DFT results

compound & symmetry & theory & result \\
\hline
Sn6SiGe3 & R3m & DFT-PBEsol & conventional cell volume (hexagonal axes) 883.9 Å³; number of formula units Z 3; volume per atom 29.46 Å³ \\
ordered Mg0.2Cd0.8Se0.2Te0.8 & R3m & DFT-PBEsol & unit cell volume (hexagonal axes) 986.1 Å³; number of atoms in the cell 30 \\
Bi2SiTe5 & P-1 & r2SCAN+rVV10 & volume of the conventional unit cell 2722 Å³; number of formula units Z 10 \\
FrFeF6 & R-3 & HISS & volume of the unit cell (hexagonal axes, Z = 3) 453.0 Å³; volume per atom 18.87 Å³ \\
ZnAg3 & Cmmm & DFT-PBE & volume of the conventional unit cell 137.0 Å³; number of formula units Z 2 \\
MoOBr4 & I4 & r2SCAN+D4 & unit cell volume 319.1 Å³; number of atoms in the cell 12 \\
Hf2SbS5Br & P1 & DFT-PBE & unit cell volume 632.5 Å³; number of formula units Z 2 \\
Mg6NiFeO8 & Immm & r2SCAN+U & cell volume (32 atoms) 300.8 Å³; volume per atom 9.400 Å³ \\
KCu2S2 & P-3m1 & r2SCAN+rVV10 & unit cell volume (5 atoms) 94.25 Å³; volume per atom 18.85 Å³ \\
Mg3Hg4Se2Te5 & R3m & PET-MAD-S 1.6 (machine-learned potential) & volume of the conventional unit cell (hexagonal axes) 1372 Å³; number of atoms in the cell 42 \\
Si2H6Te & Pmn21 & r2SCAN+D4 & cell volume (18 atoms) 302.2 Å³; volume per atom 16.79 Å³ \\
Cr4OF11 & P1 & r2SCAN+U & unit cell volume 183.7 Å³; number of formula units Z 1; volume per atom 11.48 Å³ \\
KBa3Cu8S8 & C2/m & DFT-r2SCAN & unit cell volume (Z = 2) 762.0 Å³ \\
Ba2Ir2Al7Cd & P2/m & DFT-HSE06 & volume of the unit cell (12 atoms) 265.2 Å³; volume per atom 22.10 Å³ \\
BaSrNbTiO6 & P4/nmm & DFT-r2SCAN & cell volume V 259.0 Å³; number of formula units Z 2 \\
MgPbP2 & I-42d & GAM & unit cell volume (Z = 4) 429.9 Å³ \\